formula & space group & theory & result \\
\hline
SnPbSe2 & P4/mmm & MACE-MPA-0 (machine-learned potential) & volume of the conventional unit cell (4 atoms) 115.8 Å³ \\
CoCuAl3 & P3m1 & r2SCAN & volume of the conventional unit cell (Z = 1) 69.32 Å³ \\
InTaO$_3$ (indium tantalum oxide) & C2/m, #12 & r²SCAN+rVV10 & volume of the conventional unit cell 653.2 Å³; number of atoms in the cell 40 \\
rock salt ZrC & Fm-3m, #225 & PBE & volume of the conventional unit cell 105.3 Å³; number of formula units Z 4; volume per atom 13.17 Å³ \\